Calculated properties

r²SCAN+rVV10 run on AuTlSb in Pna21, 121Sb Mössbauer spectrum finished: average Mössbauer isomer shift (IS) referenced to InSb = -0.98 mm/s
r²SCAN+rVV10 run on Ba2Pt3AgSb4 in P-4m2, no. 115, 121Sb Mössbauer spectroscopy finished: average Mössbauer isomer shift (IS) referenced to InSb = 0.30 mm/s